First-principles data

* Tl2ScNpS4 in P2/m, #10: r2SCAN+rVV10 shifted to the HSE06 gap theoretical absorption edge offset above Eg 0.36 eV, direct absorption onset at α = 10 μm⁻¹ 1.97 eV, optical absorption coefficient for vertical transitions at a wavelength of 589 nm 16 per μm, ideal solar cell efficiency η (thickness L = 0.5 μm, direct absorption) 20.0 %
* PtIrTe6 in R-3, #148: r2SCAN+rVV10 unscreened plasma energy of the conduction electrons 3.64 eV, lowest of the three principal unscreened plasma energies 2.83 eV, lowest-energy plasmon 18.18 eV, solar absorptance of an opaque sample 40 %, visible light transmittance of a 10 nm film 15 %, hyperbolic spectral bandwidth Δ(ħω) 0.00 eV